First-principles data

Compound, Symmetry, Case, Method, Result
rhombohedral CaAg2HgBr6, "R3, No. 146", -, r2SCAN+rVV10, energy above the convex hull 40 meV per atom; E_coh 2.81 eV per atom; density ρ 5.47 g/cm³; E_form (SOC) -0.980 eV per atom
trigonal Cs3Ag2HgCl9, "P-3m1, No. 164", -, r2SCAN+rVV10, spectral position of the reflectivity minimum 510 nm; reflectance R(λ_dip) 2 %
tetragonal Ca2SeS, "P4/mmm, No. 123", for T = 300 K, r2SCAN meta-GGA, cubic-to-harmonic force ratio in percent at classical thermal displacements 16; percentage of the inverse lifetime of heat-carrying phonons due to four-phonon collisions 12; percentage contribution of tunneling to thermal conductivity 1
orthorhombic Ta2Mn3Fe, "Cmcm, No. 63", -, r2SCAN meta-GGA, magnetization M 0.29 μB per atom
orthorhombic ScCuZn, "Amm2, No. 38", -, r2SCAN meta-GGA, bulk elastic modulus 104 GPa
TaGaSeCl4, C2, -, rVV10, lowest zone-center optical phonon frequency (negative if imaginary) 26.98 cm^-1
tetragonal Cr5MnSi2, "P-4m2, No. 115", -, r2SCAN meta-GGA, mean Mn spin magnetic moment including the spin polarization it induces 1.83 Bohr magnetons
hexagonal WMoCo6, "P-6m2, No. 187", -, r2SCAN meta-GGA, rigidity modulus 128 GPa; tensile modulus 326 GPa; Poisson ratio 0.28; density ρ 11.4 g/cm³; K 243 GPa; universal anisotropic index 0.14